Co1 La4 Ru1 (P21/c, No. 14) by r²SCAN -> convex hull distance ΔE_hull 74 meV atom⁻¹, E_coh per atom 4.59 eV atom⁻¹, DOS(EF) 0.65 per eV per atom, bare Sommerfeld coefficient 9.12 mJ/(mol K²), mass density 6.37 g/cm^3
Ga6 In1 Mg1 (Pmm2, No. 25) by r²SCAN -> convex hull distance ΔE_hull 95 meV atom⁻¹, E_coh per atom 2.61 eV atom⁻¹, DOS(EF) 0.35 per eV per atom, bare Sommerfeld coefficient 6.56 mJ/(mol K²), mass density 5.86 g/cm^3
Ba2RhO4 (I4/mmm) by r²SCAN -> convex hull distance ΔE_hull 10 meV atom⁻¹, E_coh per atom 5.13 eV atom⁻¹, DOS(EF) 0.40 per eV per atom, bare Sommerfeld coefficient 6.51 mJ/(mol K²), mass density 6.86 g/cm^3
Al8 Zn1 (I4/mmm, No. 139) by r²SCAN -> convex hull distance ΔE_hull 19 meV atom⁻¹, E_coh per atom 3.34 eV atom⁻¹, DOS(EF) 0.32 per eV per atom, bare Sommerfeld coefficient 6.75 mJ/(mol K²), mass density 3.29 g/cm^3
Au6 Mg5 Rh1 (Immm, No. 71) by r²SCAN -> convex hull distance ΔE_hull 32 meV atom⁻¹, E_coh per atom 3.38 eV atom⁻¹, DOS(EF) 0.33 per eV per atom, bare Sommerfeld coefficient 9.4 mJ/(mol K²), mass density 11.46 g/cm^3, formation energy E_f calculated with spin–orbit coupling (SOC) -0.516 eV atom⁻¹
Mg1 Pd4 Sc3 (I4/mmm, No. 139) by r²SCAN -> convex hull distance ΔE_hull 1 meV atom⁻¹, E_coh per atom 4.64 eV atom⁻¹, DOS(EF) 0.55 per eV per atom, bare Sommerfeld coefficient 10.32 mJ/(mol K²), mass density 6.99 g/cm^3
Au1 Zn1 (I41/amd, No. 141) by r²SCAN -> convex hull distance ΔE_hull 12 meV atom⁻¹, E_coh per atom 2.67 eV atom⁻¹, DOS(EF) 0.18 per eV per atom, bare Sommerfeld coefficient 0.82 mJ/(mol K²), mass density 13.92 g/cm^3, formation energy E_f calculated with spin–orbit coupling (SOC) -0.234 eV atom⁻¹ [measured: Au1 Zn1 (Pm-3m): formation enthalpy = -46.1 kJ/mol (298 K)]
Au14 Cu1 Mn1 (Amm2, No. 38) by r²SCAN -> convex hull distance ΔE_hull 33 meV atom⁻¹, E_coh per atom 3.48 eV atom⁻¹, DOS(EF) 0.30 per eV per atom, bare Sommerfeld coefficient 11.2 mJ/(mol K²), mass density 17.43 g/cm^3, formation energy E_f calculated with spin–orbit coupling (SOC) -0.042 eV atom⁻¹